formula & symmetry & method & result \\
\hline
HfZrS4 & P-4m2 & r2SCAN+D3(BJ)+SOC & unit-cell volume 121.9 Å³; number of formula units Z 1; volume per atom 20.31 Å³ \\
Sc3Co2Si3 & Cmcm & r2SCAN & unit cell volume 497.9 Å³; number of formula units Z 4; volume per atom 15.56 Å³ \\
ScPt2Si & Cmcm & MS1 & unit-cell volume 251.3 Å³; number of formula units Z 4; volume per atom 15.71 Å³ \\
IrAu2Zn5 & I4/mmm & r2SCAN & volume of the conventional unit cell 234.4 Å³; number of atoms in the cell 16 \\
In3GaN4 & Amm2 & PET-OMat-S (machine-learned potential) & cell volume V 239.6 Å³; number of formula units Z 2 \\
BaB2PbO6 & R-3 & r2SCAN & conventional cell volume (hexagonal axes, 30 atoms) 411.8 Å³ \\
Ta2TiWSi4 & Pmm2 & HISS & cell volume 120.3 Å³; number of formula units Z 1 \\
Ru4Co4Si3Ge & Pm & r2SCAN & unit-cell volume (12 atoms) 145.3 Å³; volume per atom 12.11 Å³ \\
NaSrTa2O6 & R-3 & PBEsol & cell volume V (hexagonal axes, Z = 6) 750.6 Å³ \\
Sr7LaAs6 & R3 & PBE & cell volume V (hexagonal axes) 1277 Å³; number of formula units Z 3; volume per atom 30.40 Å³ \\
CsTlO2 & R-3m & r2SCAN & volume of the conventional unit cell (hexagonal axes, 12 atoms) 221.4 Å³; volume per atom 18.45 Å³ \\
Ba3BiAs & P21/c & r2SCAN+rVV10 & volume of the conventional unit cell 830.6 Å³; number of atoms in the cell 20 \\